DFT results

Calculations on GeInO<sub>6</sub>Sb (P312, No. 149) (temperature: 300, carriers: electrons, doping: 19) with DFT-r2SCAN yield a conduction-band deformation potential of 10.00 eV, an electronic contribution to the dielectric constant as entered in AMSET of 4.0, a static permittivity entered in the AMSET transport calculation of 11.4, an effective phonon energy for polar optical scattering of 60 meV and a longitudinal modulus C<sub>L</sub> as entered in AMSET of 302 GPa.
Calculations on Mg2GeO4 (Fd-3m) (temperature: 300, bands: hse06, carriers: electrons, doping: 19) with strained cells' levels (r2SCAN, without spin-orbit coupling) yield a conduction-band deformation potential of 6.0 eV.
Calculations on SSeZr (P3m1, No. 156) (temperature: 300, bands: hse06, carriers: electrons, doping: 19) with strained cells' levels (r2SCAN, without spin-orbit coupling) yield a conduction-band deformation potential of 3.3 eV.